{"compound": "zinc blende AlSb", "method": "r2SCAN", "unit cell volume [Å³]": 235.7, "number of atoms in the cell": 8}
{"compound": "La3Fe2Sn7", "space_group": "Cmmm", "method": "PBEsol", "unit cell volume (Z = 2) [Å³]": 580.4, "volume per atom [Å³]": 24.19}
{"compound": "Al2W3O12", "space_group": "Pbcn", "method": "PBEsol", "unit cell volume (68 atoms) [Å³]": 1058}
{"compound": "ZrCoGe", "space_group": "P4/nmm", "method": "PBEsol", "unit cell volume [Å³]": 91.48, "number of formula units Z": 2}
{"compound": "Sr2DyRuO6", "space_group": "P2_1/c", "method": "r2SCAN", "unit cell volume [Å³]": 273.6, "number of formula units Z": 2, "volume per atom [Å³]": 13.68}
{"compound": "RbAuCl4", "space_group": "C2/c", "method": "r2SCAN", "unit cell volume [Å³]": 721.0, "number of formula units Z": 4, "volume per atom [Å³]": 30.04}
{"compound": "delta′-NbN", "space_group": "P6_3/mmc", "method": "PET-OMat-S (machine-learned potential)", "unit cell volume [Å³]": 43.73, "number of formula units Z": 2}
{"compound": "In3Al3AsN4Sb", "space_group": "Cm", "method": "r2SCAN", "unit cell volume [Å³]": 397.7, "number of formula units Z": 2, "volume per atom [Å³]": 16.57}
{"compound": "Fe4GeAs3", "space_group": "Pm", "method": "r2SCAN", "unit cell volume [Å³]": 112.5, "number of atoms in the cell": 8, "volume per atom [Å³]": 14.06}
{"compound": "Ca4MgAl10C10", "space_group": "P3m1", "method": "r2SCAN", "unit cell volume (25 atoms) [Å³]": 316.0}
{"compound": "Na2H4InO4F", "space_group": "P4/nmm", "method": "HSE06", "unit cell volume [Å³]": 303.8, "number of formula units Z": 2, "volume per atom [Å³]": 12.66}
{"compound": "ZrSi2", "space_group": "Fddd", "method": "PBE", "unit cell volume [Å³]": 399.3, "number of formula units Z": 8}
{"compound": "güggenite (MgCu2O3)", "method": "HSE03", "unit cell volume [Å³]": 121.0, "number of formula units Z": 2}
{"compound": "B33 ZrNi", "space_group": "Cmcm", "method": "PBEsol", "unit cell volume (Z = 4) [Å³]": 129.1, "volume per atom [Å³]": 16.14}
{"compound": "LiIrAuIn4", "space_group": "P4/mmm", "method": "PBE", "unit cell volume [Å³]": 144.4, "number of formula units Z": 1}
{"compound": "SrCaFe4Ge4", "space_group": "Cmmm", "method": "PET-OMat-S (machine-learned potential)", "unit cell volume [Å³]": 349.2, "number of formula units Z": 2}
{"compound": "SrZn15V16O48", "space_group": "P1", "method": "r2SCAN+U", "unit cell volume (80 atoms) [Å³]": 864.8}
{"compound": "SiC", "space_group": "P-6m2", "method": "PBE", "unit cell volume (2 atoms) [Å³]": 18.28}
{"compound": "PbGeCl4", "space_group": "Pmn2_1", "method": "PBE", "unit cell volume (Z = 2) [Å³]": 392.0}
{"compound": "SbBN2", "space_group": "R3m", "method": "r2SCAN", "unit cell volume (hexagonal axes) [Å³]": 127.7, "number of formula units Z": 3}
{"compound": "Y2Ir3Ga", "space_group": "R-3m", "method": "PBEsol", "unit cell volume (hexagonal axes, 18 atoms) [Å³]": 315.0}
{"compound": "CsPbBiCl6", "space_group": "P312", "method": "PBEsol", "unit cell volume [Å³]": 344.1, "number of atoms in the cell": 9}
{"compound": "NiAl", "space_group": "Pmmn", "method": "BEEF-vdW", "unit cell volume [Å³]": 50.59, "number of atoms in the cell": 4, "volume per atom [Å³]": 12.65}
{"compound": "Mn4Al4SiGe3", "space_group": "I4mm", "method": "HSE06", "remark": "doubtful", "unit cell volume [Å³]": 388.3, "number of formula units Z": 2, "volume per atom [Å³]": 16.18}